| compound | symmetry | functional | V/N [Å^3/atom] |
|---|---|---|---|
| NaInAl2Te4 | I422 | r2SCAN+rVV10 | 29.4 |
| PtGaGe | F-43m | PBE | 18.4 |
| lead vanadium technetium oxide (Pb<sub>2</sub>VTcO<sub>6</sub>) | P4/mbm | r2SCAN+U | 12.2 |
| niobium vanadium fluoride (NbVF<sub>6</sub>) | Fm-3m | PBE | 16.4 |